r2SCAN+U+rVV10 run on BiFe₃O₆ (Pbcm, orthorhombic) finished: volume of the conventional unit cell = 448.4 Å³, number of formula units Z = 4
MACE-MPA-0 (machine-learned potential) run on ZrGeN₂ (P4/mmm, tetragonal) finished: volume of the conventional unit cell = 49.05 Å³, number of formula units Z = 1, volume per atom = 12.26 Å³
LDA run on α-GeSe (Pnma) finished: volume of the conventional unit cell (8 atoms) = 169.9 Å³
HISS run on Al₄AsS₃ (I4/mmm, tetragonal) finished: volume of the conventional unit cell (16 atoms) = 273.3 Å³, volume per atom = 17.08 Å³
OFR2 run on Ta₅V₂ (R3̄m, rhombohedral) finished: volume of the conventional unit cell (hexagonal axes, Z = 3) = 346.5 Å³
r2SCAN+rVV10 run on cotunnite (PbCl2) (Pnma) finished: volume of the conventional unit cell = 313.8 Å³, number of formula units Z = 4
r2SCAN+rVV10 run on NbW₅B₃ (Ima2, orthorhombic) finished: volume of the conventional unit cell = 447.1 Å³, number of atoms in the cell = 36
r2SCAN run on ordered Ge₀.₂Si₀.₈ (C2/m, monoclinic) finished: volume of the conventional unit cell = 411.5 Å³, number of atoms in the cell = 20, volume per atom = 20.57 Å³
PBE run on Ba₂SnNbO₆ (P4/mmm, tetragonal) finished: volume of the conventional unit cell (10 atoms) = 154.6 Å³
vdW-DF-cx run on monoclinic TlGaSe₂ (remark: it relaxed far from the starting structure) finished: volume of the conventional unit cell (Z = 16) = 1750 Å³
SevenNet-l3i5 (machine-learned potential) run on Ag₂Cu₃Al₃ (P6̄m2, hexagonal) finished: volume of the conventional unit cell = 126.7 Å³, number of atoms in the cell = 8
r2SCAN run on MgB₂C₂ (Pnnm, orthorhombic) finished: volume of the conventional unit cell = 92.00 Å³, number of atoms in the cell = 10, volume per atom = 9.200 Å³